Crystal  Symmetry  Case  Functional  Surface ionization potential [eV]
half-Heusler TaCoSn  -  (311) surface, terminated by Sn over Ta, from the bulk band edges  r2SCAN  4.89
Ag2 O11 Te4  P-1, #2  (001) surface, terminated by Ag over half a layer of Te and O, from the bulk band edges  HSE06  5.57
Ca2VN3  C2/c  (001) surface, ending in N over Ca, from the bulk band edges  HSE06  5.10
O9 Ru2 Sr3  P-1, #2  (110) surface, terminated by O over Sr₂O₄, O and 2 O, from the bulk band edges  r2SCAN  5.16
CaMnSi  P4/nmm  (001) surface, ending in Ca over Si, from the bulk band edges  r2SCAN  2.27
Pd1 Rb2 S1 Se1  Imm2, #44  (100) surface, film 3.7 angstroms in thickness  HSE06  4.20
Ba3 Fe2 O6  I4/mmm, #139  (001) surface, terminated by O over Ba, from the bulk band edges  r²SCAN+U  3.76
Au1 In5 Te8  C2, #5  (100) surface, terminated by 2 Te (out of InTe₂) over In (out of InTe₂) and Te, from the bulk band edges  HSE06  5.28